DFT results

L12 TiIr3 (space group Pm-3m) was studied in MS-PBEl, where its unit cell volume (4 atoms) equals 56.37 Å³.
monoclinic V₂Al₃ (space group C2/m, monoclinic) was studied in r²SCAN, where its unit cell volume equals 143.4 Å³ and its number of atoms in the cell equals 10.
Within r²SCAN0, orthorhombic RbB₂F₇ (space group Imm2, orthorhombic) is found to have a unit cell volume of 338.0 Å³, a number of atoms in the cell of 20 and a volume per atom of 16.90 Å³.
CdPdAu6 (space group I4/mmm) was studied in r²SCAN, where its unit cell volume equals 278.2 Å³, its number of formula units Z equals 2 and its volume per atom equals 17.38 Å³.
Within r²SCAN+rVV10, monoclinic NaHCl₂ (space group C2/m, monoclinic) is found to have a cell volume (8 atoms) of 170.6 Å³.
orthorhombic LuY₂O₄Br (space group Cmcm, orthorhombic) was studied in GGA-PBEsol, where its cell volume V (32 atoms) equals 529.6 Å³ and its volume per atom equals 16.55 Å³.
Within r²SCAN, Pd2MnSn (space group Fm-3m) is found to have a unit cell volume of 260.8 Å³, a number of formula units Z of 4 and a volume per atom of 16.30 Å³.
Within LDA, orthorhombic CdSn₃O₄ (space group Amm2, orthorhombic) is found to have a unit-cell volume of 266.2 Å³ and a number of formula units Z of 2.
Within GGA-PBE, orthorhombic W₄B₂P₃ (space group Pmm2, orthorhombic) is found to have a cell volume of 114.7 Å³ and a number of formula units Z of 1.
Within GGA-PBEsol, orthorhombic TaNbO₅ (space group Pmc2₁, orthorhombic) is found to have a volume of the conventional unit cell (Z = 2) of 242.4 Å³.
hexagonal Mg₁₉P₂N₁₀Te (space group P6₃/mmc, hexagonal) was studied in r²SCAN, where its cell volume (64 atoms) equals 912.0 Å³.
Within GGA-PBEsol, hcp Hf is found to have a volume of the unit cell of 43.46 Å³, a number of atoms in the cell of 2 and a volume per atom of 21.73 Å³.
Within GGA-PBEsol, orthorhombic Hg₂BeSTe₂ (space group Imm2, orthorhombic) is found to have a conventional cell volume of 321.9 Å³, a number of formula units Z of 2 and a volume per atom of 26.83 Å³.
Within optB88-vdW, Cs2BaZn2S4 (space group C2/m) is found to have a volume of the unit cell of 532.0 Å³ and a number of formula units Z of 2.
cubic FeN (space group Fm3̄m, cubic) was studied in r²SCAN, where its cell volume V equals 75.28 Å³ and its number of formula units Z equals 4.
Within GGA-PBEsol, half-Heusler ScPtSb (space group F4̄3m, cubic) is found to have a cell volume of 251.6 Å³ and a number of formula units Z of 4.
Within MACE-MPA-0 (machine-learned potential), tetragonal HfNbO₄ (space group I4₁/amd, tetragonal) is found to have a unit cell volume of 258.9 Å³ and a number of formula units Z of 4.
rhombohedral Ba₃AgPdO₆ (space group R3̄c, rhombohedral) was studied in r²SCAN, where its unit cell volume (hexagonal axes, Z = 6) equals 1056 Å³.
Within vdW-DF-cx, filled skutterudite LaFe₄Sb₁₂ is found to have a cell volume (Z = 2) of 749.0 Å³.
Within GGA-PBE, trigonal InSc₂BN₄ (space group P3m1, trigonal) is found to have a cell volume (8 atoms) of 104.6 Å³.
orthorhombic TiNbO₄ (space group Pmn2₁, orthorhombic) was studied in PET-OMat-S (machine-learned potential), where its unit cell volume equals 138.0 Å³ and its number of atoms in the cell equals 12.
rhombohedral Bi₂Sb₂STe₅ (space group R3m, rhombohedral) was studied in rev-vdW-DF2, where its cell volume (hexagonal axes, 30 atoms) equals 962.1 Å³.
ScTi2BiO6 (space group R3) was studied in GGA-PBEsol, where its cell volume (hexagonal axes, 30 atoms) equals 342.2 Å³.
Within r²SCAN, cubic AuInSn (space group F4̄3m, cubic) is found to have a cell volume (12 atoms) of 293.0 Å³.